First-principles data

HfOS in P213, (111) surface, ending in 3 S over 3 Hf, from the bulk band edges
functional: HSE06 hybrid DFT
E<sub>vac</sub> − E<sub>CBM</sub>: 3.65 eV

SrSi(AsO4)2 in C2/m, electrons
functional: HSE06 with spin–orbit coupling
thermoelectric power at room temperature and a carrier density of 1e+18 cm⁻³: -394 uV/K
thermoelectric power at room temperature and a carrier density of 1e+19 cm⁻³: -205 uV/K
thermoelectric power at room temperature and a carrier density of 1e+20 cm⁻³: -64 uV/K

tetragonal Na<sub>5</sub>TbMo<sub>4</sub>O<sub>16</sub> in I4<sub>1</sub>/a
functional: r2SCAN shifted to the HSE06 gap
remark: 4f levels left out
E<sub>onset</sub> (direct absorption, α = 1/μm): 5.48 eV
calculated E<sub>onset</sub> − E<sub>g</sub>: 0.10 eV
E<sub>onset</sub> (direct absorption, α = 10/μm): 5.59 eV
direct-transition absorption coefficient α(589 nm): 0.00 per μm
ideal solar cell efficiency for a 0.5 μm thick absorber with direct absorption only: 0.0 %

monoclinic Ba<sub>3</sub>P<sub>2</sub>Se<sub>8</sub> in P2<sub>1</sub>/c, F incorporated on the Se sublattice (F<sub>Se</sub>), site 4e at 0.12 0.55 0.15
functional: r2SCAN+rVV10 with HSE06 band edges
ε(-1/+1) − E<sub>v</sub>: 1.19 eV
E<sub>c</sub> − ε(-1/+1): 0.84 eV

cubic RbBr(110) deposited on hexagonal K<sub>3</sub>P(0001), coincidence cell 2
functional: r2SCAN+rVV10
work of separation (WoS): 0.327 J m-2
smallest cross-interface atomic separation: 3.14 Å
dipole-induced potential shift at the interface: -0.273 eV

rhombohedral Ba<sub>2</sub>PdAgAl<sub>6</sub> in R-3m
functional: r2SCAN meta-GGA
Pd quadrupolar coupling constant C<sub>Q</sub> (absolute value): 3.83 MHz
highest-frequency Pd NQR line: 1.15 MHz
EFG tensor eigenvalue V<sub>zz</sub> for Ag: -0.46 ×10²¹ V/m²
Ag-site field-gradient asymmetry parameter: 0.00
EFG tensor eigenvalue V<sub>zz</sub> for Al: -2.50 ×10²¹ V/m²
Al-site field-gradient asymmetry parameter: 0.54

triclinic BaGeB<sub>2</sub>Se<sub>6</sub> in P1, hole carriers
functional: r2SCAN with spin–orbit coupling
thermoelectric power at 900 K and a carrier density of 1e+18 cm⁻³: 754 uV/K
thermoelectric power at 900 K and a carrier density of 1e+19 cm⁻³: 556 uV/K
thermoelectric power at 900 K and a carrier density of 1e+20 cm⁻³: 359 uV/K
thermoelectric power at 900 K and a carrier density of 1e+21 cm⁻³: 166 uV/K

cubic CuZnBi(110) surface in F-43m, 8.7 Å film
functional: BEEF-vdW
near-Fermi-level density of states (DOS, window half-width ≈ 0.2 eV): 0.166 states/eV per atom

orthorhombic Sr<sub>7</sub>SnP<sub>6</sub> in Ibam
functional: r2SCAN+rVV10
B<sub>0</sub>: 42 GPa

SrCa2Al2As4 in C2/m
functional: WC
remark: doubtful
harmonic mean of the directional hole effective masses: 0.533 mₑ

monoclinic HgZn<sub>3</sub>S<sub>2</sub>Se<sub>2</sub> in Pm, +3% uniaxial strain along [100]
functional: SOGGA
average volume per atom: 22.3 A^3/atom

rhombohedral Al<sub>7</sub>P<sub>2</sub>As<sub>4</sub>Sb in R3m
functional: DFT (PBEsol)
B<sub>0</sub>: 72 GPa

triclinic Hg<sub>2</sub>Mo<sub>2</sub>O<sub>7</sub> in P-1
functional: r2SCAN meta-GGA
elastic stiffness constant C<sub>24</sub>: -7.7 GPa
elastic stiffness constant C<sub>25</sub>: -6.3 GPa
elastic stiffness constant C<sub>26</sub>: 12.7 GPa
elastic stiffness constant C<sub>34</sub>: -5.6 GPa
elastic stiffness constant C<sub>35</sub>: 39.1 GPa
elastic stiffness constant C<sub>36</sub>: -2.4 GPa

hexagonal V<sub>2</sub>AlC(0001) deposited on tetragonal InGaAs<sub>2</sub>(100) [zincblende (110)]
functional: r2SCAN+rVV10
smallest cross-interface atomic separation: 2.36 Å
dipole-induced potential shift at the interface: 0.17 eV

Rb3Sc2US6 in C2/m
functional: r2SCAN+rVV10
electron occupation of the 4p subshell per rubidium atom: 6.0
occupied Rb 4p band center relative to the valence band maximum: -12.51 eV
electron occupation of the 3d subshell per scandium atom: 1.5
electron occupation of the 6d subshell per uranium atom: 2.1
electron occupation of the 5f subshell per uranium atom: 2.9
occupied U 5f band center relative to the valence band maximum: -0.30 eV

monoclinic SbO<sub>2</sub>F in Cc
functional: r2SCAN meta-GGA
Kurtz–Perry effective second-harmonic generation coefficient d<sub>KP</sub>: 6.23 pm/V
largest second-harmonic generation d coefficient for all-parallel polarisations: 11.6 pm/V
Miller δ: 0.357 pm/V